At the r²SCAN level, 21H-carborundum (T/K = 300) shows a median free path (heat carriers) of 730 nm, a median speed (heat carriers) of 6.7 km/s and a median lifetime (heat carriers) of 110 ps. At the r²SCAN level, KNaTeO3·3H2O (space group P31c) shows a bulk modulus of 29 GPa.